{"compound": "NbN", "space_group": "Fm-3m", "method": "r2SCAN meta-GGA", "remark": "doubtful: the cell's symmetry or starting geometry may have kept it from a lower structure", "unit cell volume [Å³]": 85.85, "number of atoms in the cell": 8}
{"compound": "Tc4Rh3B2C2", "space_group": "Fmmm", "method": "r2SCAN meta-GGA", "unit cell volume [Å³]": 495.4, "number of formula units Z": 4}
{"compound": "Gd2BiO2", "space_group": "I4/mmm", "method": "r2SCAN meta-GGA", "unit cell volume (Z = 2) [Å³]": 208.5, "volume per atom [Å³]": 20.85}
{"compound": "CuWO3", "space_group": "P2/c", "method": "r2SCAN meta-GGA", "unit cell volume [Å³]": 536.4, "number of atoms in the cell": 40}
{"compound": "L12 Ag3In", "method": "PET-OMat-S (machine-learned potential)", "unit cell volume (4 atoms) [Å³]": 76.00, "volume per atom [Å³]": 19.00}
{"compound": "KTlBaZn2Si2Te8", "space_group": "P222", "method": "HSE06 hybrid DFT", "unit cell volume [Å³]": 501.4, "number of formula units Z": 1}
{"compound": "MgMoSeO6", "space_group": "P2_12_12", "method": "r²SCAN+rVV10", "unit cell volume (Z = 2) [Å³]": 220.9}
{"compound": "ZrPd2In", "space_group": "Fm-3m", "method": "DFT-LDA", "unit cell volume [Å³]": 270.9, "number of atoms in the cell": 16, "volume per atom [Å³]": 16.93}
{"compound": "AcPt2Pb2", "space_group": "P2_1/m", "method": "r2SCAN meta-GGA", "unit cell volume [Å³]": 253.6, "number of formula units Z": 2}
{"compound": "Pd4AuAgSn4", "space_group": "Pm", "method": "DFT (PBEsol)", "unit cell volume (Z = 1) [Å³]": 190.9}
{"compound": "KAuTe", "space_group": "P-6m2", "method": "DFT (PBE)", "unit cell volume (Z = 1) [Å³]": 99.21}
{"compound": "ZrCo2In", "space_group": "Fm-3m", "method": "PET-OMat-S (machine-learned potential)", "unit cell volume (16 atoms) [Å³]": 247.9}
{"compound": "CaLaRhPd", "space_group": "C2", "method": "PET-OMat-S (machine-learned potential)", "unit cell volume (8 atoms) [Å³]": 191.0}
{"compound": "MgSn4Se5", "space_group": "R-3m", "method": "DFT-LDA", "unit cell volume (hexagonal axes, 30 atoms) [Å³]": 742.9}
{"compound": "NbWOs6", "space_group": "P-3m1", "method": "DFT (PBEsol)", "unit cell volume [Å³]": 232.3, "number of atoms in the cell": 16}
{"compound": "CoVSi4", "space_group": "R-3m", "method": "DFT (PBEsol)", "unit cell volume (hexagonal axes) [Å³]": 491.0, "number of formula units Z": 6}